First-principles data

[r2SCAN+U] CoThI4Br2 in C2/m: volume of the unit cell = 1408 Å³, number of atoms in the cell = 32
[PBEsol] PbSnCdSe₃ in I4mm: volume of the unit cell = 311.1 Å³, number of atoms in the cell = 12
[TPSS] Co3Ni in P63/mmc: volume of the unit cell (8 atoms) = 83.99 Å³
[r2SCAN+rVV10] K2PtCl6-type Tl₂ZrCl₆: volume of the unit cell (36 atoms) = 976.7 Å³, volume per atom = 27.13 Å³
[PET-OMat-S (machine-learned potential)] Fe₃Si₄ in I4/mmm: volume of the unit cell = 156.1 Å³, number of atoms in the cell = 14
[PBEsol] AgInSe2 in Fdd2: volume of the unit cell (32 atoms) = 874.3 Å³
[r2SCAN] Ti₃MoNi in Cmcm: volume of the unit cell = 297.4 Å³, number of formula units Z = 4, volume per atom = 14.87 Å³
[r2SCAN] In₃AlGa₂P₃Sb₃ in P31m: volume of the unit cell = 327.8 Å³, number of formula units Z = 1, volume per atom = 27.32 Å³
[PET-OMAD-S (machine-learned potential)] LuScSi₂O₇ in C2: volume of the unit cell (22 atoms) = 264.7 Å³
[r2SCAN] BaSrAg2 in Amm2: volume of the unit cell = 272.8 Å³, number of formula units Z = 2
[PBEsol] MgLu2O4 in Fd-3m: volume of the unit cell = 751.1 Å³, number of atoms in the cell = 56
[revPBE] WHfSi in I4mm: volume of the unit cell (Z = 2) = 102.9 Å³
[r2SCAN+rVV10] MgAu₂S₂ in P1̄: volume of the unit cell = 1722 Å³, number of formula units Z = 16
[r2SCAN] InGa₃BSb₅ in R3m: volume of the unit cell (hexagonal axes) = 836.9 Å³, number of atoms in the cell = 30, volume per atom = 27.90 Å³
[r2SCAN+rVV10] C₂₀H₁₇NO₂ in P1: volume of the unit cell (80 atoms) = 707.2 Å³, volume per atom = 8.840 Å³
[r2SCAN] LaTm₃S₆ in P2₁/m: volume of the unit cell = 464.0 Å³, number of formula units Z = 2
[PBE] CdZnSe₂ in P4̄m2: volume of the unit cell = 106.0 Å³, number of formula units Z = 1
[LDA] CoSe in P63/mmc: volume of the unit cell (Z = 2) = 54.89 Å³, volume per atom = 13.72 Å³
[optPBE-vdW] AuCu5In2 in I4/mmm: volume of the unit cell = 248.1 Å³, number of atoms in the cell = 16
[r2SCAN] LaTiTeO₆ in P3̄1c: volume of the unit cell = 250.6 Å³, number of formula units Z = 2
[r2SCAN] MgZn₄Se₄Te in Cm: volume of the unit cell = 491.1 Å³, number of formula units Z = 2
[N12] Ba₂SH₂ in I4/mmm: volume of the unit cell (Z = 2) = 220.9 Å³
[PET-OMat-S (machine-learned potential)] Fe5Pt in Cmmm: volume of the unit cell (12 atoms) = 151.0 Å³
[HISS] MgTeO4 in I-4: volume of the unit cell = 278.9 Å³, number of formula units Z = 2, volume per atom = 23.24 Å³